| compound | symmetry | method | result |
|---|---|---|---|
| LuRh2 Laves phase | - | r2SCAN0 | cell volume V (Z = 8) 401.0 Å³ |
| scheelite-type LiGdF4 | - | RPBE | volume of the unit cell (Z = 4) 323.5 Å³; volume per atom 13.48 Å³ |
| Cu2NiSe3 | P-6m2 | PBE | unit cell volume (12 atoms) 239.1 Å³; volume per atom 19.93 Å³ |
| cubic Mg2TlGa | F-43m, no. 216 | rSCAN | conventional cell volume (16 atoms) 362.0 Å³; volume per atom 22.62 Å³ |
| cubic Ti8CN | Fm-3m, no. 225 | vdW-DF-cx | volume of the conventional unit cell (40 atoms) 579.4 Å³ |
| rhombohedral PdPbCl6 | R-3m, no. 166 | PBEsol | conventional cell volume (hexagonal axes) 679.6 Å³; number of atoms in the cell 24 |
| rhombohedral BaPtS6 | R-3, no. 148 | r2SCAN | unit cell volume (hexagonal axes) 525.8 Å³; number of atoms in the cell 24 |
| tetragonal InGaS3 | I4/mcm, no. 140 | MACE-MPA-0 (machine-learned potential) | volume of the conventional unit cell 410.6 Å³; number of atoms in the cell 20 |
| orthorhombic Cs2IO4(O2) | Cmmm, no. 65 | r2SCAN | volume of the conventional unit cell 333.0 Å³; number of formula units Z 2 |
| tetragonal YbMo2Al4 | I4/mmm, no. 139 | r2SCAN | volume of the unit cell 239.1 Å³; number of formula units Z 2 |
| cubic Ta3NbC4 | Pm-3m, no. 221 | r2SCAN | unit-cell volume (8 atoms) 89.12 Å³; volume per atom 11.14 Å³ |
| orthorhombic Ag2InAsS4 | Ama2, no. 40 | r2SCAN | unit cell volume 775.6 Å³; number of atoms in the cell 32 |